{"formula": "BaPdS2", "sg": "Cmcm", "case": "Ba vacancy", "xc": "r2SCAN+rVV10 with HSE06 band edges", "transition level above valence band (0/-2) [eV]": 0.54, "transition level below conduction band (0/-2) [eV]": 0.66}
{"formula": "FeAlRh2O6", "sg": "Cm", "xc": "r2SCAN+U", "bulk modulus [GPa]": 182}
{"formula": "trigonal Al2Pd2MgCa", "sg": "P-3m1, trigonal", "xc": "r2SCAN", "colour CIELAB (L*)": 90, "colour CIELAB (a*)": -10, "colour CIELAB (b*)": 35, "colour CIELAB (C*)": 36}
{"formula": "trigonal Pd7Cr3Ta2", "sg": "P-3m1, trigonal", "xc": "r2SCAN", "volume [Å³/atom]": 15}
{"formula": "Hf2ZnB2", "sg": "Cmmm", "xc": "r2SCAN", "formation energy [eV/atom]": -0.7}
{"formula": "tetragonal GaTi2ZrC", "sg": "P4/mmm, tetragonal", "xc": "r2SCAN", "site moments (Zr) [μB]": 0.08, "site moments (Ti) [μB]": 0.26, "site moments (Ga) [μB]": -0.04, "site moments (C) [μB]": -0.04}
{"formula": "amorphous In0.71Ga0.29Ox", "xc": "r2SCAN+rVV10", "remark": "a learned potential made the glass", "density [g/cm³]": 6.40}
{"formula": "rhombohedral InAg3Y4", "sg": "R-3m, rhombohedral", "xc": "r2SCAN", "unscreened plasma energy of free electrons [eV]": 3.77, "lowest plasmon [eV]": 11.76, "plasmonic quality −ε1/ε2 at 633 nm": 0.10, "sunlight absorbed by an opaque piece [%]": 46, "daylight through a 10 nm film [%]": 40, "width of hyperbolic range [eV]": 0.00}
{"formula": "Ag2CaGe", "sg": "Fm-3m", "xc": "PBEsol", "formation energy [eV/atom]": -0.2}
{"formula": "hexagonal K3Sb(0001)/tetragonal AgYTe2(001)", "xc": "r2SCAN+rVV10 with HSE06 band edges", "valence offset (film less substrate) [eV]": 0.85, "conduction offset (film less substrate) [eV]": 0.28}
{"formula": "orthorhombic Rh5Ta3", "sg": "Cmmm, orthorhombic", "xc": "r2SCAN", "resistivity times mean free path along worst axis [×10⁻¹⁶ Ω m²]": 18.2}
{"formula": "cubic Co23Hf6", "sg": "Fm-3m, cubic", "xc": "r2SCAN", "field gradient Vzz (Hf) [×10²¹ V/m²]": 14.2, "field gradient's asymmetry (Hf)": 0.00, "quadrupole coupling size (Hf) [MHz]": 1155, "highest NQR line (Hf) [MHz]": 247}
{"formula": "tetragonal AgRhSrAs", "sg": "P4/nmm, tetragonal", "xc": "r2SCAN", "interband ε2 (3 eV)": 6.9, "interband ε2 (5 eV)": 4.6}
{"formula": "monoclinic Sn2Co2BaO7", "sg": "C2/m, monoclinic", "xc": "r2SCAN+U", "elastic constant (C11) [GPa]": 287, "elastic constant (C12) [GPa]": 112, "elastic constant (C13) [GPa]": 99.5, "elastic constant (C22) [GPa]": 282, "elastic constant (C23) [GPa]": 101, "elastic constant (C33) [GPa]": 255}
{"formula": "tetragonal zirconium diselenide (ZrSe2)", "sg": "P4/nmm, tetragonal", "xc": "LDA", "density of states within about 0.2 eV of the Fermi level [states/eV per atom]": 0.129}
{"formula": "crystalline TiAlN2 in contact with Al2O3, interfacial oxygen 2 nm⁻²", "xc": "r2SCAN", "remark": "a learned potential made the glass; this method failed its lab check", "effective work function [eV]": 4.022}
{"formula": "tetragonal AuMn2Ti3", "sg": "P4/mmm, tetragonal", "xc": "r2SCAN", "electrons per atom (filled shells, Ti 3d)": 2.9, "band centre from the Fermi level (filled shells, Ti 3d) [eV]": -1.72, "electrons per atom (filled shells, Mn 3d)": 5.8, "band centre from the Fermi level (filled shells, Mn 3d) [eV]": -2.23, "electrons per atom (filled shells, Au 5d)": 9.6, "band centre from the Fermi level (filled shells, Au 5d) [eV]": -5.32}
{"formula": "Cs2Cu2NbTe4", "sg": "C222", "xc": "r2SCAN+rVV10", "quadrupole coupling size (Nb) [MHz]": 47.9, "highest NQR line (Nb) [MHz]": 7.94, "field gradient Vzz (Te) [×10²¹ V/m²]": 17.5, "field gradient's asymmetry (Te)": 0.80}
{"formula": "monoclinic C8H24N7Ta", "sg": "C2/m, monoclinic", "xc": "r2SCAN+rVV10", "field gradient Vzz (Ta) [×10²¹ V/m²]": -37.1, "field gradient's asymmetry (Ta)": 0.79, "quadrupole coupling size (Ta) [MHz]": 2847, "highest NQR line (Ta) [MHz]": 570}
{"formula": "Mg3AgIn12", "sg": "P4/mmm", "xc": "r2SCAN", "interband ε2 (0.5 eV)": 98, "interband ε2 (0.75 eV)": 116, "interband ε2 (1 eV)": 102, "interband ε2 (1.25 eV)": 50, "interband ε2 (1.5 eV)": 31, "interband ε2 (2 eV)": 15}
{"formula": "triclinic Sr2Te3", "sg": "P-1, triclinic", "xc": "r2SCAN+rVV10", "volume [Å³/atom]": 37}
{"formula": "tetragonal Pt3ThB", "sg": "P4mm, tetragonal", "xc": "r2SCAN", "bulk modulus [GPa]": 202}
{"formula": "WC-type MoP(0001) on tetragonal MoO2(100), lattice match 2", "xc": "r2SCAN+rVV10", "work of separation [J/m²]": 3.31, "shortest distance across [Å]": 1.94, "contact potential [eV]": -2.02}
{"formula": "rhombohedral LiMn3H6Se8O24", "sg": "R-3, rhombohedral", "xc": "HSE06", "calculated band gap [eV]": 3.3}